compound & space group & system & theory & mean-field Néel temperature by linear response [K] \\
\hline
orthorhombic Fe2KSe3 & Cmcm & transition: Néel & r2SCAN linear response, mean field & 1797 \\
tetragonal VSr2H2O2 & I4/mmm & - & r2SCAN linear response, mean field & 629 \\